DFT results

We ran DFT (r2SCAN) on the (001) surface of Ba5Nb2O9(O2) (C2/c) (ending in half a plane of O over Ba, from the bulk band edges) and found that its E_vac − E_CBM is -0.1 eV. When a (0 0 1) slab of Sn2CoO5 (Cmcm) (outermost layer O, subsurface SnO, from the bulk band edges) is calculated with hybrid DFT (HSE06), the E_vac − E_CBM is 4.6 eV. We ran hybrid DFT (HSE06) on the (10-1) surface of AgHgVO4 (C2) (ending in O over O, from the bulk band edges) and found that its E_vac − E_CBM is 4.7 eV. We ran AM05 on a (0001) slab of YF3 (P-3c1) (t_film = 6.9 Å) and found that its E_vac − E_CBM is 1.2 eV. When a (1 0 0) slab of ScBiBa2O6 (Fm-3m) (outermost layer BiScO4, subsurface Ba2O2, from the bulk band edges) is calculated with DFT (r2SCAN), the E_vac − E_CBM is 3.5 eV. When a (10-10) slab of RhKTe2 (P-3m1) (t_film = 17.7 Å) is calculated with r2SCAN+D3(BJ), the E_vac − E_CBM is 3.7 eV. We ran DFT (r2SCAN) on a (10-14) slab of nordenskiöldine (CaSnB2O6) (outermost layer O, subsurface O and B, from the bulk band edges) and found that its E_vac − E_CBM is 2.7 eV. When the (001) surface of InSb(P2O7)2 (Pna21) (ending in 2 O over O, from the bulk band edges) is calculated with DFT (r2SCAN), the E_vac − E_CBM is 6.0 eV.